Calculated properties

At the r2SCAN level, TaNi5 (Cmmm, No. 65) shows a longest Ta–X distance (X = first-shell neighbor) of 2.560 angstrom.